DFT results

Mg1 Sr1 Zn2 [No. 194]
functional: DFT-r2SCAN
unscreened Drude plasma frequency ħω_p: 4.89 eV
smallest principal value of unscreened ħω_p: 3.89 eV
lowest volume plasmon energy Ep: 9.82 eV
localized surface plasmon resonance quality factor −ε1/ε2 at 633 nm: 0.94
αs (opaque sample): 34 %
visible light transmittance of a 10 nm film: 43 %

SrPt2Bi2 [P21/m]
functional: r2SCAN+rVV10
unscreened Drude plasma frequency ħω_p: 3.53 eV
smallest principal value of unscreened ħω_p: 2.57 eV
lowest volume plasmon energy Ep: 11.43 eV
localized surface plasmon resonance quality factor −ε1/ε2 at 633 nm: 0.16
αs (opaque sample): 44 %
visible light transmittance of a 10 nm film: 36 %

In1 Te4 Y2 [No. 227]
functional: r2SCAN+rVV10
unscreened Drude plasma frequency ħω_p: 2.36 eV
lowest volume plasmon energy Ep: 0.72 eV
optical transparency window width ΔE above the plasmon: 0.13 eV
αs (opaque sample): 72 %
visible light transmittance of a 10 nm film: 54 %
interband ε2 averaged over 800–2500 nm: 2.5

Al1 Hf6 N1 [No. 148]
functional: DFT-r2SCAN
unscreened Drude plasma frequency ħω_p: 2.80 eV
smallest principal value of unscreened ħω_p: 2.54 eV
lowest volume plasmon energy Ep: 16.16 eV
αs (opaque sample): 45 %
visible light transmittance of a 10 nm film: 25 %
hyperbolic bandwidth: 0.00 eV

Hf1 Sn2 Zr2 [No. 127]
functional: DFT-r2SCAN
unscreened Drude plasma frequency ħω_p: 3.07 eV
smallest principal value of unscreened ħω_p: 2.73 eV
lowest volume plasmon energy Ep: 16.02 eV
αs (opaque sample): 49 %
visible light transmittance of a 10 nm film: 29 %
hyperbolic bandwidth: 0.00 eV

Ge1 Rh5 Si2 [No. 55]
functional: DFT-r2SCAN
unscreened Drude plasma frequency ħω_p: 2.72 eV
smallest principal value of unscreened ħω_p: 2.21 eV
lowest volume plasmon energy Ep: 20.89 eV
αs (opaque sample): 44 %
visible light transmittance of a 10 nm film: 20 %
hyperbolic bandwidth: 0.00 eV

Hf1 Zn2 Zr9 [No. 123]
functional: DFT-r2SCAN
unscreened Drude plasma frequency ħω_p: 2.76 eV
smallest principal value of unscreened ħω_p: 2.28 eV
lowest volume plasmon energy Ep: 16.39 eV
localized surface plasmon resonance quality factor −ε1/ε2 at 633 nm: 0.31
αs (opaque sample): 35 %
visible light transmittance of a 10 nm film: 21 %

Cu1 In1 Y1 [No. 189]
functional: DFT-r2SCAN
unscreened Drude plasma frequency ħω_p: 3.73 eV
smallest principal value of unscreened ħω_p: 2.44 eV
lowest volume plasmon energy Ep: 13.08 eV
αs (opaque sample): 43 %
visible light transmittance of a 10 nm film: 26 %
hyperbolic bandwidth: 0.00 eV

CaHg3 [P63/mmc]
functional: DFT-r2SCAN
unscreened Drude plasma frequency ħω_p: 5.96 eV
smallest principal value of unscreened ħω_p: 5.76 eV
lowest volume plasmon energy Ep: 6.75 eV
localized surface plasmon resonance quality factor −ε1/ε2 at 633 nm: 0.41
αs (opaque sample): 26 %
visible light transmittance of a 10 nm film: 24 %

B1 Ca1 N1 Rh1 [No. 129]
functional: DFT-r2SCAN
unscreened Drude plasma frequency ħω_p: 4.82 eV
smallest principal value of unscreened ħω_p: 0.52 eV
lowest volume plasmon energy Ep: 13.76 eV
αs (opaque sample): 43 %
hyperbolic bandwidth: 1.13 eV

As1 Bi2 Pd8 [No. 123]
functional: DFT-r2SCAN
unscreened Drude plasma frequency ħω_p: 3.68 eV
smallest principal value of unscreened ħω_p: 2.71 eV
lowest volume plasmon energy Ep: 19.64 eV
localized surface plasmon resonance quality factor −ε1/ε2 at 633 nm: 0.23
αs (opaque sample): 39 %
visible light transmittance of a 10 nm film: 21 %

Mg2 Pt9 Sb1 [No. 123]
functional: DFT-r2SCAN
unscreened Drude plasma frequency ħω_p: 3.85 eV
smallest principal value of unscreened ħω_p: 2.89 eV
lowest volume plasmon energy Ep: 19.28 eV
αs (opaque sample): 38 %
visible light transmittance of a 10 nm film: 13 %
hyperbolic bandwidth: 0.00 eV

Ag2 Hf1 Pd5 [No. 139]
functional: DFT-r2SCAN
unscreened Drude plasma frequency ħω_p: 3.31 eV
smallest principal value of unscreened ħω_p: 3.11 eV
lowest volume plasmon energy Ep: 8.85 eV
αs (opaque sample): 40 %
visible light transmittance of a 10 nm film: 15 %
hyperbolic bandwidth: 0.00 eV

In5 Ni2 Sc4 [No. 10]
functional: DFT-r2SCAN
unscreened Drude plasma frequency ħω_p: 4.15 eV
smallest principal value of unscreened ħω_p: 2.91 eV
lowest volume plasmon energy Ep: 12.96 eV
localized surface plasmon resonance quality factor −ε1/ε2 at 633 nm: 0.15
αs (opaque sample): 39 %
visible light transmittance of a 10 nm film: 28 %

Ag1 Ni3 Zn4 [No. 166]
functional: DFT-r2SCAN
unscreened Drude plasma frequency ħω_p: 6.43 eV
smallest principal value of unscreened ħω_p: 6.32 eV
lowest volume plasmon energy Ep: 12.84 eV
localized surface plasmon resonance quality factor −ε1/ε2 at 633 nm: 0.63
αs (opaque sample): 35 %
visible light transmittance of a 10 nm film: 43 %

Ge1 Ni1 Ta1 [No. 62]
functional: DFT-r2SCAN
unscreened Drude plasma frequency ħω_p: 2.92 eV
smallest principal value of unscreened ħω_p: 2.65 eV
lowest volume plasmon energy Ep: 20.81 eV
αs (opaque sample): 48 %
visible light transmittance of a 10 nm film: 23 %
hyperbolic bandwidth: 0.00 eV

Ag5 Cu2 La4 [No. 10]
functional: DFT-r2SCAN
unscreened Drude plasma frequency ħω_p: 3.43 eV
smallest principal value of unscreened ħω_p: 3.16 eV
lowest volume plasmon energy Ep: 10.77 eV
localized surface plasmon resonance quality factor −ε1/ε2 at 633 nm: 0.59
αs (opaque sample): 37 %
visible light transmittance of a 10 nm film: 40 %

Ag1 Te4 Y5 [No. 87]
functional: r2SCAN+rVV10
unscreened Drude plasma frequency ħω_p: 2.02 eV
smallest principal value of unscreened ħω_p: 1.51 eV
lowest volume plasmon energy Ep: 15.46 eV
localized surface plasmon resonance quality factor −ε1/ε2 at 633 nm: 0.06
αs (opaque sample): 55 %
visible light transmittance of a 10 nm film: 55 %

Au3 La1 Ni2 [No. 191]
functional: DFT-r2SCAN
unscreened Drude plasma frequency ħω_p: 3.30 eV
smallest principal value of unscreened ħω_p: 3.18 eV
lowest volume plasmon energy Ep: 9.66 eV
localized surface plasmon resonance quality factor −ε1/ε2 at 633 nm: 0.51
αs (opaque sample): 35 %
visible light transmittance of a 10 nm film: 27 %

Al1 Ga2 Mo12 Si1 [No. 47]
functional: DFT-r2SCAN
unscreened Drude plasma frequency ħω_p: 4.46 eV
smallest principal value of unscreened ħω_p: 4.12 eV
lowest volume plasmon energy Ep: 21.86 eV
αs (opaque sample): 38 %
visible light transmittance of a 10 nm film: 13 %
hyperbolic bandwidth: 0.00 eV

LuNi2O4 [Fd-3m]
functional: r2SCAN+U
unscreened Drude plasma frequency ħω_p: 1.65 eV
lowest volume plasmon energy Ep: 1.24 eV
optical transparency window width ΔE above the plasmon: 0.35 eV
αs (opaque sample): 71 %
visible light transmittance of a 10 nm film: 71 %
interband ε2 averaged over 800–2500 nm: 4.2

In2 Sn2 Sr3 [No. 71]
functional: DFT-r2SCAN
unscreened Drude plasma frequency ħω_p: 2.40 eV
smallest principal value of unscreened ħω_p: 1.08 eV
lowest volume plasmon energy Ep: 10.91 eV
interband transition threshold: 0.54 eV
αs (opaque sample): 56 %
visible light transmittance of a 10 nm film: 23 %

In1 Zr5 [No. 189]
functional: DFT-r2SCAN
unscreened Drude plasma frequency ħω_p: 2.46 eV
smallest principal value of unscreened ħω_p: 2.29 eV
lowest volume plasmon energy Ep: 16.20 eV
localized surface plasmon resonance quality factor −ε1/ε2 at 633 nm: 0.20
αs (opaque sample): 38 %
visible light transmittance of a 10 nm film: 19 %

Al1 Au1 Ca1 Ga2 [No. 44]
functional: DFT-r2SCAN
unscreened Drude plasma frequency ħω_p: 5.49 eV
smallest principal value of unscreened ħω_p: 5.26 eV
lowest volume plasmon energy Ep: 13.18 eV
αs (opaque sample): 42 %
visible light transmittance of a 10 nm film: 16 %
hyperbolic bandwidth: 0.00 eV